With G0W0@r2SCAN (with r2SCAN's spin-orbit coupling added), we obtain for monoclinic CdZn₂Te₃ in Cc a minimum vertical band gap from one-shot GW with spin-orbit coupling of 1.96 eV and a calculated difference between the direct and fundamental band gaps (G0W0+SOC) of 0.00 eV.

Calculations on tetragonal hafnium(IV) silicate in I4₁/amd with G0W0@r2SCAN (with r2SCAN's spin-orbit coupling added) yield a minimum vertical band gap from one-shot GW with spin-orbit coupling of 8.64 eV and a calculated difference between the direct and fundamental band gaps (G0W0+SOC) of 0.39 eV.